First-principles data

NiGe(212)/Ge(001) interface with interstitial O (1.55×10¹⁴/cm²) was studied in HSE06 (remark: another sort of site lies lower; an idealized interface; the same calculation in r2SCAN failed its lab check), where its electron barrier equals 0.59 eV and its hole barrier equals 0.15 eV.
SiGe(110) covered by VPd₃ was studied in r2SCAN with HSE06 band edges (remark: this method failed its lab check), where its electron barrier equals 0.80 eV and its hole barrier equals 0.23 eV.
Within r2SCAN with HSE06 band edges, CdSe(101̄0) covered by Al (remark: this method failed a lab check: a barrier's change between two contacts on one III–V crystal; this method failed a lab check: a barrier's change between two nitrides or other such compounds on Si or Ge) is found to have an electron barrier of 0.0449 eV and a hole barrier of 1.37 eV. Measurements on Al on CdSe find a Schottky barrier for electrons of 0.36 eV (n-type).
LaSe(100) [Fm3̄m]/Ba₂HfS₄(001) [I4/mmm] was studied in r2SCAN+rVV10 with HSE06 band edges (remark: this method failed a lab check: a barrier's change between two metals on one substrate), where its electron barrier equals -0.67 eV and its hole barrier equals 2.30 eV.
Within r2SCAN+rVV10 with HSE06 band edges, the Ta(100)/single-layer PtS₂ junction (remark: the sheet didn't stay whole; this method failed a lab check: a barrier's change between two contacts, against spectra) is found to have an electron barrier of 2.057 eV and a hole barrier of 0.593 eV.
ZrS(001) [P4/nmm]/InAs(110) [F4̄3m] was studied in r2SCAN+rVV10 with HSE06 band edges (remark: this method failed a lab check: a barrier's change between two metals on one substrate), where its electron barrier equals -0.344 eV and its hole barrier equals 0.635 eV.
Within r2SCAN with HSE06 band edges, 6H-SiC(0001̄) covered by LaC₂ (remark: this method failed its lab check) is found to have an electron barrier of 1.96 eV and a hole barrier of 0.95 eV.
Within r2SCAN+rVV10 with HSE06 band edges, Cu(110) [Fm3̄m]/Tm₂O₃(110) [Ia3̄] (remark: this method failed a lab check: a barrier's change between two metals on one substrate; 4f levels left out) is found to have an electron barrier of 1.97 eV and a hole barrier of 3.67 eV.
Within r2SCAN+rVV10 with HSE06 band edges, Al(110) [Fm3̄m]/NbFeSb(110) [F4̄3m] (remark: this method failed a lab check: a barrier's change between two metals on one substrate) is found to have an electron barrier of 0.514 eV and a hole barrier of 0.742 eV.
Within r2SCAN with HSE06 band edges, Sb on Cd2SeTe(001) (remark: this method failed a lab check: a barrier's change between two contacts on one III–V crystal; this method failed a lab check: a barrier's change between two nitrides or other such compounds on Si or Ge) is found to have an electron barrier of 0.41 eV and a hole barrier of 0.69 eV.
PtAl(110) [P2₁3]/TlF₃(101) [Pnma] was studied in r2SCAN+rVV10 with HSE06 band edges (remark: this method failed a lab check: a barrier's change between two metals on one substrate), where its electron barrier equals -0.82 eV and its hole barrier equals 4.06 eV.
Within r2SCAN with hybrid band edges, amorphous Si0.6Al0.4O0.72N0.72 on GaN (remark: a learned potential made the glass; this method failed a lab check: barrier for electrons) is found to have an electron barrier of 2.841 eV.